Simulation summary

With r²SCAN, we obtain for Sc3WO6 [#206] a volume of 11.9 Å³/atom.